First-principles data

Crystal & Space group & Theory & Remark & Result \\
\hline
Nb$_{2}$P$_{4}$O$_{15}$ & P2$_{1}$ & r²SCAN & signs depend on the cell's orientation & r22 (electronic contribution) 0.27 pm/V; r63 (electronic contribution) -0.02 pm/V; r43 (electronic contribution) 0.24 pm/V; r61 (electronic contribution) 0.11 pm/V; r32 (electronic contribution) 0.23 pm/V; r52 (electronic contribution) -0.02 pm/V \\
BiBa$_{4}$PO & I4mm & r2SCAN and r2SCAN+rVV10 & signs depend on the cell's orientation & r33 (electronic contribution) -2.62 pm/V; r51 (electronic contribution) 0.92 pm/V; r13 (electronic contribution) 0.87 pm/V \\
CaCu2SnS4 & I-42m & r²SCAN & signs depend on the cell's orientation & r41 (electronic contribution) 2.12 pm/V; r63 (electronic contribution) 2.23 pm/V \\
lanthanum indium selenide (La$_{5}$InSe$_{8}$) & I-4 & r2SCAN and r2SCAN+rVV10 & signs depend on the cell's orientation & r63 (electronic contribution) -0.73 pm/V; r41 (electronic contribution) -0.76 pm/V; r51 (electronic contribution) -0.29 pm/V; r13 (electronic contribution) -0.27 pm/V \\
cinnabar-type HgO & - & r2SCAN and r2SCAN+rVV10 & signs depend on the cell's orientation & r11 (electronic contribution) 1.91 pm/V; r41 (electronic contribution) 0.00 pm/V \\
Zn$_{2}$LaPN$_{4}$ & I-42m & r²SCAN & signs depend on the cell's orientation & r63 (electronic contribution) 0.88 pm/V; r41 (electronic contribution) 0.96 pm/V \\
yttrium magnesium copper phosphide (YMgCuP$_{2}$) & P3m1 & r²SCAN & signs depend on the cell's orientation & r13 (electronic contribution) 0.40 pm/V; r51 (electronic contribution) 0.40 pm/V; r33 (electronic contribution) 0.79 pm/V; r22 (electronic contribution) -0.57 pm/V \\
Al$_{9}$Si$_{2}$O$_{19}$B & Cm & r²SCAN & signs depend on the cell's orientation & r11 (electronic contribution) -0.03 pm/V; r33 (electronic contribution) -0.09 pm/V; r31 (electronic contribution) 0.01 pm/V; r62 (electronic contribution) -0.06 pm/V; r42 (electronic contribution) -0.07 pm/V; r13 (electronic contribution) 0.01 pm/V \\